[r²SCAN with HSE06 band edges] CoBO₃ (space group R3̄c), boron self-interstitial: unpaired-spin count for q = +2 = 3, unpaired-spin count for q = +1 = 2
[r²SCAN with HSE06 band edges] BaMg₃TiN₄ (space group Cm), missing titanium atom (remark: further charges may be stable): unpaired-spin count for q = +2 = 0.00, unpaired-spin count for q = +1 = 1, unpaired-spin count for q = -2 = 2, unpaired-spin count for q = -3 = 1, unpaired-spin count for q = -4 = 0.00
[r²SCAN with HSE06 band edges] ordered In₁.₅Al₀.₅O₃ (space group R3̄), magnesium substitutional on aluminum, Wyckoff 3b, (x, y, z) = (0, 0, 0.5) (remark: further charges may be stable): unpaired-spin count for q = 0 = 1, unpaired-spin count for q = -1 = 0.00
[r²SCAN with HSE06 band edges] monoclinic Ba₂MgSi₂O₇, missing barium atom (remark: further charges may be stable): unpaired-spin count for q = 0 = 0.00, unpaired-spin count for q = -1 = 1, unpaired-spin count for q = -2 = 0.00
[r²SCAN with HSE06 band edges] BaLu₂O₄ (space group Pnma), missing oxygen atom, direct coordinates 0.07 0.25 0.57, Wyckoff symbol 4c (remark: further charges may be stable): unpaired-spin count for q = +2 = 0.00, unpaired-spin count for q = +1 = 1, unpaired-spin count for q = 0 = 0.00
[r²SCAN with HSE06 band edges] SiO₂ (space group C222₁), lithium interstitial (remark: further charges may be stable): unpaired-spin count for q = +1 = 0.00, unpaired-spin count for q = 0 = 1
[r²SCAN with HSE06 band edges] AuAsO4 (space group C2/c), W on As's site: unpaired-spin count for q = +1 = 0.00, unpaired-spin count for q = 0 = 1, unpaired-spin count for q = -1 = 0.00
[r²SCAN with HSE06 band edges] Ba(ClO3)2·H2O (space group C2/c), N on O's site, site 8f at 0.12 0.36 0.12: unpaired-spin count for q = +1 = 0.00, unpaired-spin count for q = 0 = 1, unpaired-spin count for q = -1 = 0.00
[r²SCAN with HSE06 band edges] chalcopyrite AgGaS₂, sulfur antisite on the gallium site: unpaired-spin count for q = +1 = 0.00, unpaired-spin count for q = 0 = 1, unpaired-spin count for q = -1 = 0.00
[r²SCAN with HSE06 band edges] TiSn₇O₁₆ (space group Immm), manganese substitutional on tin, direct coordinates 0.5 0.5 0, Wyckoff symbol 2c: unpaired-spin count for q = 0 = 3, unpaired-spin count for q = -1 = 4
[r²SCAN with HSE06 band edges] Sr3Al3Ge2SbO14 (space group P321), Al vacancy: unpaired-spin count for q = +3 = 0.00, unpaired-spin count for q = +2 = 1, unpaired-spin count for q = +1 = 0.00, unpaired-spin count for q = -2 = 1, unpaired-spin count for q = -3 = 0.00
[r²SCAN with HSE06 band edges] AgZn2GaSe4 (space group Pm), Ga vacancy (remark: further charges may be stable): unpaired-spin count for q = -2 = 1
[r²SCAN with HSE06 band edges] huntite (CaMg₃(CO₃)₄), aluminum substitutional on magnesium: unpaired-spin count for q = +1 = 0.00, unpaired-spin count for q = 0 = 1, unpaired-spin count for q = -1 = 0.00, unpaired-spin count for q = -2 = 1, unpaired-spin count for q = -3 = 0.00
[r²SCAN with HSE06 band edges] Cd3BeS4 (space group P-43m), In on Cd's site (remark: further charges may be stable): unpaired-spin count for q = +1 = 0.00, unpaired-spin count for q = 0 = 1
[r²SCAN with HSE06 band edges] LiVO₂(TeO₃) (space group P2₁2₁2₁), silicon substitutional on vanadium: unpaired-spin count for q = +1 = 0.00, unpaired-spin count for q = 0 = 1, unpaired-spin count for q = -1 = 0.00
[r²SCAN with HSE06 band edges] Dy2OS2 (space group P21/c), F on O's site (remark: further charges may be stable): unpaired-spin count for q = +1 = 0.00, unpaired-spin count for q = 0 = 1
[r²SCAN with HSE06 band edges] perovskite YGaO₃, yttrium antisite on the gallium site: unpaired-spin count for q = +1 = 1, unpaired-spin count for q = 0 = 0.00
[r²SCAN with HSE06 band edges] LiCuO (space group I4/mmm), F on O's site: unpaired-spin count for q = +1 = 0.00, unpaired-spin count for q = 0 = 1, unpaired-spin count for q = -1 = 0.00
[r²SCAN+rVV10 with HSE06 band edges] C14H13N5O5 (space group P-1), Cl on O's site, site 2i at 0.38 0.73 0.93: unpaired-spin count for q = +1 = 0.00, unpaired-spin count for q = 0 = 1, unpaired-spin count for q = -1 = 0.00
[r²SCAN with HSE06 band edges] alpha-KHF₂ (space group I4/mcm), sodium substitutional on potassium: unpaired-spin count for q = +1 = 1, unpaired-spin count for q = 0 = 0.00
[r²SCAN with HSE06 band edges] AgCoO2 (space group P63/mmc), Ni on Co's site: unpaired-spin count for q = +1 = 0.00, unpaired-spin count for q = 0 = 1, unpaired-spin count for q = -1 = 2
[r²SCAN with HSE06 band edges] BaNb2O6 (space group C2221), O vacancy, site 8c at -0.0 0.16 0.61 (remark: further charges may be stable; The perfect crystal gains by a distortion that a defect or a carrier set off in another calculation, so it is probably unstable at 0 K, and these numbers are for the undistorted form): unpaired-spin count for q = +2 = 0.00, unpaired-spin count for q = +1 = 1
[r²SCAN with HSE06 band edges] ordered Hf₀.₅Zr₀.₅O₂ (space group P2₁), hydrogen substitutional on oxygen, on the 2a site, fractional coordinates 0.43, 0.14, 0.37 (remark: further charges may be stable): unpaired-spin count for q = +1 = 0.00, unpaired-spin count for q = 0 = 1, unpaired-spin count for q = -1 = 0.00
[r²SCAN with HSE06 band edges] Li₂Pt(IO₃)₆ (space group P3), missing platinum atom: unpaired-spin count for q = +3 = 1, unpaired-spin count for q = 0 = 2, unpaired-spin count for q = -1 = 1, unpaired-spin count for q = -2 = 0.00, unpaired-spin count for q = -4 = 0.00
[r²SCAN with HSE06 band edges] minrecordite CaZn(CO₃)₂, zinc self-interstitial (remark: further charges may be stable): unpaired-spin count for q = +2 = 0.00, unpaired-spin count for q = +1 = 1, unpaired-spin count for q = 0 = 0.00
[r²SCAN with HSE06 band edges] Mg₃Al₁₄O₂₄ (space group Cm), missing aluminum atom, Wyckoff 4b, (x, y, z) = (0.0, 0.25, 0.38): unpaired-spin count for q = -2 = 1, unpaired-spin count for q = -3 = 0.00
[r²SCAN with HSE06 band edges] M'-LuTaO4 (space group P2/c), Lu vacancy (remark: further charges may be stable): unpaired-spin count for q = +3 = 0.00, unpaired-spin count for q = +2 = 1, unpaired-spin count for q = 0 = 1, unpaired-spin count for q = -2 = 1, unpaired-spin count for q = -3 = 0.00
[r²SCAN+rVV10 with HSE06 band edges] ordered Sr₀.₅Ca₀.₅P (space group P6̄2m), germanium substitutional on phosphorus, at (0, 0, 0.19) on a 2e lattice site: unpaired-spin count for q = +1 = 2, unpaired-spin count for q = 0 = 1, unpaired-spin count for q = -1 = 0.00
[r²SCAN with HSE06 band edges] pseudowollastonite-type BaGeO₃, aluminum substitutional on germanium, at (0, 0.83, 0.25) on a 4e lattice site: unpaired-spin count for q = +1 = 0.00, unpaired-spin count for q = 0 = 1, unpaired-spin count for q = -1 = 0.00
[r²SCAN with HSE06 band edges] Ca₄Ta₂O₉ (space group P2₁/c), lithium substitutional on calcium, at (0.38, 0.02, 0.07) on a 4e lattice site (remark: further charges may be stable): unpaired-spin count for q = +1 = 0.00, unpaired-spin count for q = 0 = 1, unpaired-spin count for q = -1 = 0.00
[r²SCAN+rVV10 with HSE06 band edges] BaS₂ (space group C2/c), phosphorus substitutional on sulfur: unpaired-spin count for q = +1 = 0.00, unpaired-spin count for q = 0 = 1, unpaired-spin count for q = -1 = 0.00
[r²SCAN with HSE06 band edges] Zn₂GeSiN₄ (space group P2₁), missing germanium atom: unpaired-spin count for q = +2 = 0.00, unpaired-spin count for q = +1 = 1, unpaired-spin count for q = 0 = 0.00, unpaired-spin count for q = -1 = 1, unpaired-spin count for q = -2 = 2, unpaired-spin count for q = -3 = 1